1. Rb2Zn3RuF12 in R-3m: r2SCAN shifted to the HSE06 gap calculated E_onset − Eg 0.03 eV, optical absorption edge at 10 μm⁻¹ (direct transitions only) 4.89 eV, direct absorption coefficient at 589 nm 0.00 per μm, ideal solar cell efficiency for a 0.5 μm thick absorber with direct absorption only 2.5 %
2. La₂MnFeO₆ in C2/m: r2SCAN+U shifted to the HSE06 gap calculated E_onset − Eg 0.43 eV, optical absorption edge at 10 μm⁻¹ (direct transitions only) 3.08 eV, direct absorption coefficient at 589 nm 0.00 per μm, ideal solar cell efficiency for a 0.5 μm thick absorber with direct absorption only 7.8 %
3. Na₃ScPu₂Te₆ in C2/m: r2SCAN+rVV10 shifted to the HSE06 gap calculated E_onset − Eg 0.45 eV, optical absorption edge at 10 μm⁻¹ (direct transitions only) 2.84 eV, direct absorption coefficient at 589 nm 0.77 per μm, ideal solar cell efficiency for a 0.5 μm thick absorber with direct absorption only 16.0 %
4. Cs₅Nb₂S₄Cl₉ in Immm: r2SCAN+rVV10 shifted to the HSE06 gap calculated E_onset − Eg 0.70 eV, optical absorption edge at 10 μm⁻¹ (direct transitions only) 3.45 eV, direct absorption coefficient at 589 nm 0.00 per μm, ideal solar cell efficiency for a 0.5 μm thick absorber with direct absorption only 2.0 %
5. InCmSe2 in R-3m: r2SCAN+rVV10 shifted to the HSE06 gap calculated E_onset − Eg 0.78 eV, optical absorption edge at 10 μm⁻¹ (direct transitions only) 2.56 eV, direct absorption coefficient at 589 nm 1.8 per μm, ideal solar cell efficiency for a 0.5 μm thick absorber with direct absorption only 13.2 %
6. Tl3PrDy2Te6 in C2/m: r2SCAN+rVV10 shifted to the HSE06 gap (remark: 4f levels left out) calculated E_onset − Eg 1.29 eV, optical absorption edge at 10 μm⁻¹ (direct transitions only) 2.75 eV, direct absorption coefficient at 589 nm 0.13 per μm, ideal solar cell efficiency for a 0.5 μm thick absorber with direct absorption only 6.1 %
7. SrNi₂S₃ in P4₁2₁2: r2SCAN shifted to the HSE06 gap calculated E_onset − Eg 0.36 eV, optical absorption edge at 10 μm⁻¹ (direct transitions only) 2.82 eV, direct absorption coefficient at 589 nm 0.00 per μm, ideal solar cell efficiency for a 0.5 μm thick absorber with direct absorption only 10.2 %
8. AgIn2AsS2 in I-4m2: r2SCAN+rVV10 shifted to the HSE06 gap calculated E_onset − Eg 0.02 eV, optical absorption edge at 10 μm⁻¹ (direct transitions only) 2.32 eV, direct absorption coefficient at 589 nm 7.6 per μm, ideal solar cell efficiency for a 0.5 μm thick absorber with direct absorption only 25.1 %
9. RbK₂US₄ in P2/m: r2SCAN+rVV10 shifted to the HSE06 gap calculated E_onset − Eg 0.49 eV, optical absorption edge at 10 μm⁻¹ (direct transitions only) 3.31 eV, direct absorption coefficient at 589 nm 0.00 per μm, ideal solar cell efficiency for a 0.5 μm thick absorber with direct absorption only 6.9 %
10. Rb₃NaAu₂Bi₂ in Pm: r2SCAN+rVV10 shifted to the HSE06 gap calculated E_onset − Eg 0.40 eV, optical absorption edge at 10 μm⁻¹ (direct transitions only) 1.88 eV, direct absorption coefficient at 589 nm 30 per μm, ideal solar cell efficiency for a 0.5 μm thick absorber with direct absorption only 23.3 %
11. Na₂LiNpS₄ in P2/m: r2SCAN shifted to the HSE06 gap calculated E_onset − Eg 0.22 eV, optical absorption edge at 10 μm⁻¹ (direct transitions only) 2.09 eV, ideal solar cell efficiency for a 0.5 μm thick absorber with direct absorption only 21.6 %
12. In₃CrF₆ in R3̄: r2SCAN+U shifted to the HSE06 gap calculated E_onset − Eg 0.03 eV, optical absorption edge at 10 μm⁻¹ (direct transitions only) 2.52 eV, direct absorption coefficient at 589 nm 0.00 per μm, ideal solar cell efficiency for a 0.5 μm thick absorber with direct absorption only 19.3 %
13. Co₃TeO₈ in P6₃mc: r2SCAN+U shifted to the HSE06 gap calculated E_onset − Eg 0.22 eV, optical absorption edge at 10 μm⁻¹ (direct transitions only) 1.80 eV, direct absorption coefficient at 589 nm 22 per μm, ideal solar cell efficiency for a 0.5 μm thick absorber with direct absorption only 22.6 %
14. Bi2MgMnO6 in P21/c: r2SCAN+U shifted to the HSE06 gap calculated E_onset − Eg 0.35 eV, optical absorption edge at 10 μm⁻¹ (direct transitions only) 3.58 eV, direct absorption coefficient at 589 nm 0.00 per μm, ideal solar cell efficiency for a 0.5 μm thick absorber with direct absorption only 6.5 %
15. Rb₃La₂NpSe₆ in C2/m: r2SCAN+rVV10 shifted to the HSE06 gap calculated E_onset − Eg 0.25 eV, optical absorption edge at 10 μm⁻¹ (direct transitions only) 3.99 eV, direct absorption coefficient at 589 nm 0.00 per μm, ideal solar cell efficiency for a 0.5 μm thick absorber with direct absorption only 13.6 %
16. Cs₂NpI₄Cl₂ in C2/m: r2SCAN+rVV10 shifted to the HSE06 gap calculated E_onset − Eg 0.18 eV, optical absorption edge at 10 μm⁻¹ (direct transitions only) 3.10 eV, direct absorption coefficient at 589 nm 0.00 per μm, ideal solar cell efficiency for a 0.5 μm thick absorber with direct absorption only 9.7 %
17. K3Al2Bi3 in Cmcm: r2SCAN shifted to the HSE06 gap + spin-orbit coupling calculated E_onset − Eg 0.22 eV, optical absorption edge at 10 μm⁻¹ (direct transitions only) 1.44 eV, direct absorption coefficient at 589 nm 31 per μm, ideal solar cell efficiency for a 0.5 μm thick absorber with direct absorption only 16.5 %
18. Na2AmAtO6 in R-3: r2SCAN shifted to the HSE06 gap calculated E_onset − Eg 0.33 eV, optical absorption edge at 10 μm⁻¹ (direct transitions only) 1.93 eV, direct absorption coefficient at 589 nm 40 per μm, ideal solar cell efficiency for a 0.5 μm thick absorber with direct absorption only 21.7 %
19. SrCa3Sn2 in Pmc21: r2SCAN shifted to the HSE06 gap calculated E_onset − Eg 0.36 eV, optical absorption edge at 10 μm⁻¹ (direct transitions only) 1.51 eV, direct absorption coefficient at 589 nm 69 per μm, ideal solar cell efficiency for a 0.5 μm thick absorber with direct absorption only 14.6 %
20. MgNi₄CoO₈ in P1̄: r2SCAN+U shifted to the HSE06 gap calculated E_onset − Eg 0.44 eV, optical absorption edge at 10 μm⁻¹ (direct transitions only) 2.89 eV, direct absorption coefficient at 589 nm 0.00 per μm, ideal solar cell efficiency for a 0.5 μm thick absorber with direct absorption only 9.3 %
21. Li₃PaGe₂Se₆ in C2/m: r2SCAN shifted to the HSE06 gap calculated E_onset − Eg 0.42 eV, optical absorption edge at 10 μm⁻¹ (direct transitions only) 2.49 eV, direct absorption coefficient at 589 nm 0.64 per μm, ideal solar cell efficiency for a 0.5 μm thick absorber with direct absorption only 16.4 %
22. Rb₃MnSc₂S₆ in C2/m: r2SCAN shifted to the HSE06 gap calculated E_onset − Eg 0.05 eV, optical absorption edge at 10 μm⁻¹ (direct transitions only) 2.79 eV, direct absorption coefficient at 589 nm 4.6 per μm, ideal solar cell efficiency for a 0.5 μm thick absorber with direct absorption only 22.4 %
23. Bi₂Se₂ICl in P3m1: r2SCAN+rVV10 shifted to the HSE06 gap calculated E_onset − Eg 0.18 eV, optical absorption edge at 10 μm⁻¹ (direct transitions only) 2.57 eV, direct absorption coefficient at 589 nm 1.6 per μm, ideal solar cell efficiency for a 0.5 μm thick absorber with direct absorption only 22.2 %
24. Na₂In₂Se₃S in C2: r2SCAN+rVV10 shifted to the HSE06 gap calculated E_onset − Eg 0.10 eV, optical absorption edge at 10 μm⁻¹ (direct transitions only) 3.53 eV, direct absorption coefficient at 589 nm 0.00 per μm, ideal solar cell efficiency for a 0.5 μm thick absorber with direct absorption only 10.1 %
25. Cs₄USe₅ in I4: r2SCAN shifted to the HSE06 gap + spin-orbit coupling calculated E_onset − Eg 0.16 eV, optical absorption edge at 10 μm⁻¹ (direct transitions only) 2.36 eV, direct absorption coefficient at 589 nm 0.39 per μm, ideal solar cell efficiency for a 0.5 μm thick absorber with direct absorption only 22.4 %
26. Rb₃ReBr₂F₆ in C2/m: r2SCAN shifted to the HSE06 gap calculated E_onset − Eg 2.11 eV, optical absorption edge at 10 μm⁻¹ (direct transitions only) 5.76 eV, direct absorption coefficient at 589 nm 0.025 per μm, ideal solar cell efficiency for a 0.5 μm thick absorber with direct absorption only 2.5 %
27. K₂Cu₂PaSe₄ in C2/m: r2SCAN+rVV10 shifted to the HSE06 gap calculated E_onset − Eg 0.49 eV, optical absorption edge at 10 μm⁻¹ (direct transitions only) 3.17 eV, direct absorption coefficient at 589 nm 0.53 per μm, ideal solar cell efficiency for a 0.5 μm thick absorber with direct absorption only 16.9 %
28. Cs₂NpBr₈ in C2/m: r2SCAN+rVV10 shifted to the HSE06 gap calculated E_onset − Eg 0.11 eV, optical absorption edge at 10 μm⁻¹ (direct transitions only) 3.42 eV, direct absorption coefficient at 589 nm 0.00 per μm, ideal solar cell efficiency for a 0.5 μm thick absorber with direct absorption only 5.9 %
29. Ag₂USb₂S₆ in C2/m: r2SCAN shifted to the HSE06 gap calculated E_onset − Eg 0.25 eV, optical absorption edge at 10 μm⁻¹ (direct transitions only) 2.20 eV, direct absorption coefficient at 589 nm 1.7 per μm, ideal solar cell efficiency for a 0.5 μm thick absorber with direct absorption only 20.9 %
30. MgCoCrS₄ in Imma: r2SCAN shifted to the HSE06 gap calculated E_onset − Eg 0.24 eV, optical absorption edge at 10 μm⁻¹ (direct transitions only) 2.51 eV, direct absorption coefficient at 589 nm 0.62 per μm, ideal solar cell efficiency for a 0.5 μm thick absorber with direct absorption only 18.1 %
31. TlIn₂UCl₈ in P2/m: r2SCAN+rVV10 shifted to the HSE06 gap calculated E_onset − Eg 0.02 eV, optical absorption edge at 10 μm⁻¹ (direct transitions only) 1.34 eV, direct absorption coefficient at 589 nm 6.7 per μm, ideal solar cell efficiency for a 0.5 μm thick absorber with direct absorption only 31.6 %
32. PbGe₃S₄ in Pm: r2SCAN+rVV10 shifted to the HSE06 gap calculated E_onset − Eg 0.48 eV, optical absorption edge at 10 μm⁻¹ (direct transitions only) 2.41 eV, direct absorption coefficient at 589 nm 3.0 per μm, ideal solar cell efficiency for a 0.5 μm thick absorber with direct absorption only 17.4 %